We ran HSE06 on a Ni interstitial defect (Ni_i) in amorphous O66.67Si33.33 (mean over sites) (remark: this method failed its lab check; a learned potential made the glass; HSE06 spreads holes too much in silica) and found that its effective Hubbard U in charge state +1 is 3.22 eV. When P on O's site in amorphous GeO2 (mean over sites) is calculated with HSE06 (remark: this method failed its lab check; a learned potential made the glass), the effective Hubbard U in charge state 0 is 0.43 eV. We ran HSE06 on Re substituting for Hf (Re_Hf) in amorphous Hf33.33O66.67 (mean over sites) (remark: this method failed its lab check; a learned potential made the glass) and found that its effective Hubbard U in charge state +2 is 0.55 eV, its effective Hubbard U in charge state +1 is 0.96 eV and its effective Hubbard U in charge state 0 is 0.94 eV. We ran HSE06 on O vacancy in amorphous Hf2Si2O5N2 (mean over sites) (remark: this method failed its lab check in oxides; a learned potential made the glass) and found that its effective Hubbard U in charge state +1 is -1.07 eV, its effective Hubbard U in charge state 0 is 1.83 eV and its effective Hubbard U in charge state -1 is 0.03 eV. We ran HSE06 on a Cl interstitial defect (Cl_i) in amorphous Nb28.57O71.43 (mean over sites) (remark: this method failed its lab check; a learned potential made the glass) and found that its effective Hubbard U in charge state 0 is -1.30 eV. We ran HSE06 on a Cu interstitial defect (Cu_i) in amorphous N0.5714Si0.4286 (mean over sites) (remark: this method failed its lab check in oxides; a learned potential made the glass) and found that its effective Hubbard U in charge state 0 is -0.26 eV.